DFT results

NbO4Ru (Cmmm, no. 65); DFT-PBE; magnetic moment per formula unit: 0.31 μB
CoIrO6Y (P312, no. 149); DFT-PBEsol (remark: not the ground state); magnetic moment: 2.82 μB/formula unit